DFT results

Q: What does r2SCAN give for intermetallic YbAu₂ (I4/mmm, No. 139)?
A: The conventional cell volume is 124.9 Å³, the number of formula units Z is 2 and the volume per atom is 20.82 Å³.

Q: What does r2SCAN give for MgYFe4 (F-43m)?
A: The unit cell volume is 377.8 Å³ and the number of formula units Z is 4.

Task: estimate the PET-OMat-S (machine-learned potential) result for W₂CrN₃ (tungsten chromium nitride) (P1, No. 1).
Answer: volume of the conventional unit cell 58.41 Å³, number of formula units Z 1 and volume per atom 9.735 Å³

Task: estimate the PET-OMat-S (machine-learned potential) result for intermetallic U₂RhMg₈ (P4/mmm, No. 123).
Answer: cell volume 260.8 Å³ and number of atoms in the cell 11

Q: What does r2SCAN+rVV10 give for Br3 Cl3 Mn2 (R3, No. 146)?
A: The unit cell volume (hexagonal axes) is 602.9 Å³ and the number of formula units Z is 3.

Task: estimate the LDA result for MgPb₄S₅ (magnesium lead sulfide) (R-3m, No. 166).
Answer: cell volume (hexagonal axes) 714.0 Å³ and number of atoms in the cell 30

Q: What does r2SCAN give for ZnCdSc₄O₈ (zinc cadmium scandium oxide) (F-43m, No. 216)?
A: The unit cell volume is 704.0 Å³, the number of formula units Z is 4 and the volume per atom is 12.57 Å³.

Task: estimate the HSE06 result for Al1 Cu1 Se4 Si1 (I-4, No. 82).
Answer: volume of the conventional unit cell 329.8 Å³ and number of formula units Z 2

Q: What does r2SCAN+rVV10 give for BiMg₃Al₅Te₉ (bismuth magnesium aluminum telluride) (Pm, No. 6)?
A: The volume of the unit cell (18 atoms) is 563.9 Å³.

Task: estimate the PBE result for FePtNi2 (Pmmm).
Answer: conventional cell volume (4 atoms) 49.95 Å³

Q: What does r2SCAN give for W2Ru5GeB2 (P4/mbm)?
A: The unit cell volume (Z = 2) is 247.4 Å³ and the volume per atom is 12.37 Å³.

Q: What does PBEsol+SOC give for hexagonal close-packed iridium?
A: The unit cell volume is 28.26 Å³ and the number of atoms in the cell is 2.

Task: estimate the PBEsol result for Al3B2As5 (R3m).
Answer: unit cell volume (hexagonal axes, 30 atoms) 572.4 Å³

Q: What does LDA give for Ca₂O (calcium oxide) (R-3m, No. 166)?
A: The unit cell volume (hexagonal axes) is 180.6 Å³ and the number of atoms in the cell is 9.

Q: What does MACE-MPA-0+D3(BJ) (machine-learned potential) give for BiSeCl (P21/m)?
A: The volume of the conventional unit cell (6 atoms) is 178.3 Å³ and the volume per atom is 29.71 Å³.

Task: estimate the PBEsol result for Ti₃Ta₃Al₂C₄ (titanium tantalum aluminum carbide) (P3m1, No. 156).
Answer: volume of the conventional unit cell (Z = 1) 153.9 Å³ and volume per atom 12.82 Å³